Calculated properties

PBEsol run on calcium aluminum gallium oxide (Ca4AlGa3O10) (space group C2) finished: volume of the conventional unit cell = 424.8 Å³, number of formula units Z = 2
r²SCAN run on Mn4C3N (space group P-6m2) finished: volume of the conventional unit cell (Z = 1) = 61.76 Å³, volume per atom = 7.720 Å³
r2SCAN+D4 run on PtGeI6 (space group R-3) finished: volume of the conventional unit cell (hexagonal axes) = 946.8 Å³, number of formula units Z = 3, volume per atom = 39.45 Å³
r2SCAN+rVV10 run on La4GeTe3 (space group Cmmm) finished: volume of the conventional unit cell = 530.6 Å³, number of atoms in the cell = 16
optB88-vdW run on α-Sr3P2O8 (space group R-3m) finished: volume of the conventional unit cell (hexagonal axes) = 502.7 Å³, number of formula units Z = 3, volume per atom = 12.89 Å³
r²SCAN run on Ti-Fe-Co compound TiFeCo2 (space group P4/mmm) finished: volume of the conventional unit cell = 49.24 Å³, number of formula units Z = 1, volume per atom = 12.31 Å³
r2SCAN+SOC run on Nb7Au (space group P4/mmm) finished: volume of the conventional unit cell = 143.1 Å³, number of formula units Z = 1, volume per atom = 17.88 Å³
PET-OMat-S (machine-learned potential) run on RuHf6TeSe (space group P-6) finished: volume of the conventional unit cell = 183.6 Å³, number of formula units Z = 1
r2SCAN+rVV10 run on RbSbSe2 (space group P-1) finished: volume of the conventional unit cell = 519.8 Å³, number of formula units Z = 4
r2SCAN+U+rVV10 run on Co5Ta2Si2O14 (space group P-1) finished: volume of the conventional unit cell (Z = 2) = 540.5 Å³
PBE+U run on Eu2Ru5Si9 (space group I4/mmm) finished: volume of the conventional unit cell = 489.9 Å³, number of formula units Z = 2
r2SCANh run on copper magnesium indium selenide (CuMg2InSe4) (space group Cm) finished: volume of the conventional unit cell (16 atoms) = 406.1 Å³
r2SCAN+rVV10 run on ScHg2Sn (space group I4/mmm) finished: volume of the conventional unit cell = 376.0 Å³, number of formula units Z = 4, volume per atom = 23.50 Å³
LDA run on Ti2N2O (space group Cmc2_1) finished: volume of the conventional unit cell = 318.0 Å³, number of formula units Z = 4
PBEsol run on chromium gallium vanadium oxide (CrGaV2O8) (space group C2/m) finished: volume of the conventional unit cell = 274.2 Å³, number of atoms in the cell = 24
GAM run on SrBaSb2O4Cl2 (space group Amm2) finished: volume of the conventional unit cell = 424.8 Å³, number of atoms in the cell = 20, volume per atom = 21.24 Å³
r²SCAN run on iron silicide (FeSi) (space group P6/mmm) finished: volume of the conventional unit cell = 77.64 Å³, number of formula units Z = 3
r²SCAN run on U-Ru-Rh compound URu2Rh (space group P4/mmm) finished: volume of the conventional unit cell = 62.60 Å³, number of atoms in the cell = 4
HSE06 run on GaInCuAgSe2Te2 (space group C2) finished: volume of the conventional unit cell (Z = 2) = 446.8 Å³
r²SCAN run on cadmium zinc sulfide (Cd2ZnS3) (space group P6_3mc) finished: volume of the conventional unit cell (12 atoms) = 280.7 Å³
PET-OMat-S (machine-learned potential) run on SnPbSeTe (space group P4/mmm) finished: volume of the conventional unit cell (4 atoms) = 127.4 Å³, volume per atom = 31.84 Å³
r²SCAN run on NiY6SiGe (space group P-6) finished: volume of the conventional unit cell = 224.7 Å³, number of formula units Z = 1
HSE06 run on AgLiCs2Br3Cl (space group P4mm) finished: volume of the conventional unit cell (8 atoms) = 278.1 Å³
HSE12s run on manganese gallium nitride (Mn3GaN) (space group P4/mmm) (remark: not the ground state) finished: volume of the conventional unit cell = 74.21 Å³, number of formula units Z = 1